{"formula": "NaFeSe2", "sg": "R3", "case": "(11-20) surface", "xc": "r2SCAN+rVV10", "γ_surf [J/m²]": 0.45}
{"formula": "Cu3SbSe4", "sg": "P-43m", "case": "at 300 K", "xc": "DFT (r2SCAN)", "size of cubic forces relative to harmonic forces in per cent for classical thermal motion": 26, "four-phonon scattering as a percentage of all scattering of heat-carrying phonons": 16, "wave-like tunneling share of κL in percent": 3}